Simulation summary

SrCaCu2F8 [I-4] was studied in r2SCAN and HSE06 (remark: signs depend on the cell's orientation), where its piezoelectric strain coefficient (d14) equals 0.3 pC/N, its piezoelectric strain coefficient (d15) equals 0.1 pC/N, its piezoelectric strain coefficient (d31) equals 5.8 pC/N and its piezoelectric strain coefficient (d36) equals -6.1 pC/N.